## CdSr2MoO5 (Immm)
r²SCAN results
heat of formation: -2.32 eV per atom

## CoPt2Ni (P2/m), +2.4% biaxial strain in the (001) plane, other dimensions held
LAK results
density of states N(E) averaged over approximately E_F ± 0.2 eV: 0.409 states/eV per atom
average Fermi velocity: 6.019 10⁵ m/s
spin polarization ratio near the Fermi energy: -24.41 %
highest spin magnetic moment among all atomic sites: 2.178 Bohr magnetons

## a-SnO2-ZrO2-ZnO (molar ratio 80:14:6)
r²SCAN+rVV10 results
remark: a learned potential made the glass
harmonic phonon specific heat at 100 K: 0.159 J g⁻¹ K⁻¹
harmonic phonon specific heat at 150 K: 0.240 J g⁻¹ K⁻¹
harmonic phonon specific heat at 200 K: 0.305 J g⁻¹ K⁻¹
harmonic phonon specific heat at 250 K: 0.353 J g⁻¹ K⁻¹
harmonic phonon specific heat at 300 K: 0.388 J g⁻¹ K⁻¹
harmonic phonon specific heat at 400 K: 0.433 J g⁻¹ K⁻¹

## monoclinic CaAgSbTe3 (P21/m), point defect N_Te, 2e site (0.58, 0.25, 0.34)
HSE06 results
trap level E_t − E_v (0/-1): 0.00 eV
trap depth E_c − E_t (0/-1): 1.22 eV

## orthorhombic SrNiPdIn5 (Imm2)
r²SCAN results
elastic stiffness C44: 32.4 GPa
elastic stiffness C55: 30.5 GPa
elastic stiffness C66: 40.4 GPa

## NiPt6Cu5 (P2/m)
r²SCAN results
net magnetic moment μ: 0.17 μ_B/atom

## orthorhombic K2PO3F (100) (Pnma), terminated by K over F
r²SCAN results
displacement of surface potassium atoms away from the middle of the slab: -0.17 Å

## CdBeTe2 (I-42d), holes
r²SCAN with spin–orbit coupling results
thermopower S with 1e+18 carriers/cm³ at 300 K: 453 uV/K
thermopower S with 1e+19 carriers/cm³ at 300 K: 263 uV/K
thermopower S with 1e+20 carriers/cm³ at 300 K: 105 uV/K
thermopower S with 1e+21 carriers/cm³ at 300 K: 32 uV/K

## cubic CsPbCl3, positive charge carriers (holes)
r²SCAN with spin–orbit coupling results
(S²σ/τ)_max at T = 900 K subject to abs(S) ≥ 100 μV/K: 8.4 ×10¹⁰ W/(m K² s)

## TaMnAl2 (P4mm)
r²SCAN results
principal EFG component V_zz at the Ta site: 15.2 ×10²¹ V/m²
η_Q(Ta): 0.00
Ta NQCC (absolute value): 1163 MHz
position of the highest-frequency peak in the tantalum NQR spectrum: 249 MHz
principal EFG component V_zz at the Mn site: -1.86 ×10²¹ V/m²
η_Q(Mn): 0.00

## SmN (Fm-3m)
r²SCAN results
mass per unit volume: 8.46 g/cm³
signed distance to the hull of all other phases (positive above): -289 meV/atom
measured: density = 8.5 g/cm³ (cubic, theoretical density)

## monoclinic Mg2Zn2Al3 (C2/m)
r²SCAN results
remark: metallic, and in good metals electrons carry most of the heat
K/G: 2.22
speed of longitudinal sound waves: 5.59 km s⁻¹
transverse elastic wave velocity v_t: 2.97 km s⁻¹
average sound speed v_avg: 3.32 km s⁻¹
Debye characteristic temperature: 379 K
minimum lattice thermal conductivity: 0.94 W/m-K

## InHf3F15 (R-3c)
r²SCAN results
average volume of indium atoms by Bader partitioning: 11.1 Å³
average volume of hafnium atoms by Bader partitioning: 9.1 Å³
average volume of fluorine atoms by Bader partitioning: 12.9 Å³

## tetragonal CoIrSn4 (P4/mmm)
r²SCAN results
modulus of elasticity in shear: 41.0 GPa
Young's modulus E: 110 GPa
ν: 0.34
mass per unit volume: 9.83 g/cm³
K: 117 GPa
universal elastic anisotropy index: 0.09

## rhombohedral ScIrO3 (R3c)
r²SCAN results
mass per unit volume: 8.42 g/cm³
cohesion energy: 6.14 eV per atom

## monoclinic La4Te3 (C2/m)
r²SCAN+rVV10 results
heat of formation: -1.51 eV per atom